DFT results

r²SCAN predicts that GeB3 in Imma has a cell volume of 680.3 Å³ and a number of formula units Z of 16.
rMS-RPBEl gives Ba2SrZn in No. 123 a unit cell volume of 194.4 Å³ and a number of formula units Z of 1.
MACE-MPA-0 (machine-learned potential) predicts that AlSc3O6 in No. 8 has a unit cell volume (20 atoms) of 230.5 Å³.
LDA predicts that 3C-SiC in F-43m has a unit cell volume (8 atoms) of 80.59 Å³.
r²SCAN predicts that ordered ScRh2In0.5Ga0.5 in No. 123 has a cell volume V of 124.4 Å³ and a number of atoms in the cell of 8.
optPBE-vdW predicts that Mg4La4BiAs3O2 in Amm2 has a unit cell volume (28 atoms) of 611.2 Å³ and a volume per atom of 21.83 Å³.
r²SCAN predicts that GaAl2P3 in No. 9 has a cell volume V (24 atoms) of 491.3 Å³ and a volume per atom of 20.47 Å³.
PBEsol predicts that Th2CuSi3 in No. 187 has a unit cell volume (Z = 1) of 117.8 Å³ and a volume per atom of 19.64 Å³.